Computed values

We ran DFT (r2SCAN) on L10 AlMn and found that its mean phonon frequency (Mn) is 198 cm-1 and its mean phonon frequency (Al) is 284 cm-1.
We ran DFT (r2SCAN) on SmLiGe in P6̄2m, no. 189 and found that its mean phonon frequency is 192 cm-1, its Debye temperature of the mean phonon frequency is 367 K, its widest phonon gap is 99 cm-1, its zero point energy is 35.6 meV/atom and its isochoric specific heat at 298 K is 0.298 J/(g K).
We ran DFT (r2SCAN) on BiLi₆KO₆ in R3̄m, no. 166 and found that its mean phonon frequency (K) is 114 cm-1, its mean phonon frequency (Li) is 458 cm-1, its mean phonon frequency (Bi) is 156 cm-1 and its mean phonon frequency (O) is 392 cm-1.
When ScCsGeS₃ in P2₁/m, no. 11 is calculated with r²SCAN+rVV10, the mean phonon frequency (Cs) is 61 cm-1, the mean phonon frequency (Sc) is 210 cm-1, the mean phonon frequency (Ge) is 146 cm-1 and the mean phonon frequency (S) is 226 cm-1.
When Tl2HgSnSe4 in I-42m is calculated with r²SCAN+rVV10, the mean phonon frequency (Tl) is 40 cm-1, the mean phonon frequency (Hg) is 57 cm-1, the mean phonon frequency (Sn) is 140 cm-1 and the mean phonon frequency (Se) is 123 cm-1.
We ran DFT (r2SCAN) on MgCuP₄O₁₂ in C2/c, no. 15 and found that its mean phonon frequency (Cu) is 202 cm-1, its mean phonon frequency (Mg) is 314 cm-1, its mean phonon frequency (P) is 643 cm-1 and its mean phonon frequency (O) is 534 cm-1.
When IrScSrO₆ in P312, no. 149 is calculated with DFT (r2SCAN), the mean phonon frequency is 339 cm-1, the Debye temperature of the mean phonon frequency is 650 K, the widest phonon gap is 52 cm-1, the zero point energy is 63.0 meV/atom and the isochoric specific heat at 298 K is 0.415 J/(g K).
When rock-salt YSe in Fm-3m is calculated with DFT (r2SCAN), the mean phonon frequency (Y) is 116 cm-1 and the mean phonon frequency (Se) is 155 cm-1.